* V2Ag3Sb4 (P63/mmc): r2SCAN meta-GGA cell volume V (Z = 2) 382.7 Å³
* Bi15SbO8F32 (P1): r2SCAN+rVV10 cell volume (56 atoms) 763.8 Å³
* tetragonal AgAuSe$_{2}$ (P4$_{2}$/mmc): r2SCAN meta-GGA volume of the conventional unit cell (Z = 2) 202.7 Å³
* CsAlSi (P4/nmm): r2SCAN meta-GGA conventional cell volume 175.1 Å³, number of atoms in the cell 6
* tetragonal Pb$_{2}$SnTiO$_{6}$ (P4/mmm): SevenNet-0 (machine-learned potential) unit cell volume (Z = 1) 133.1 Å³
* PbAlBHfSe6 (R3): r2SCAN meta-GGA cell volume (hexagonal axes) 781.3 Å³, number of formula units Z 3
* orthorhombic GaNb$_{3}$O$_{9}$ (Pmc2$_{1}$): r2SCAN meta-GGA unit-cell volume (Z = 2) 314.1 Å³
* cubic Dy$_{4}$NiGa$_{12}$ (Im-3m): r2SCAN meta-GGA volume of the conventional unit cell 614.0 Å³, number of formula units Z 2